Computed values

| compound | method | remark | combined electronic and vibrational thermal conductivity at 100 K [W/m·K] | combined electronic and vibrational thermal conductivity at 150 K [W/m·K] | combined electronic and vibrational thermal conductivity at 200 K [W/m·K] | combined electronic and vibrational thermal conductivity at 250 K [W/m·K] | combined electronic and vibrational thermal conductivity at 400 K [W/m·K] | combined electronic and vibrational thermal conductivity at 500 K [W/m·K] |
|---|---|---|---|---|---|---|---|---|
| non-crystalline W₀.₅₅Ir₀.₄Au₀.₀₅ | DFT-r2SCAN | a learned potential made the glass; this method failed its lab check | 1.98 | 2.78 | 3.56 | 4.33 | 6.63 | 8.19 |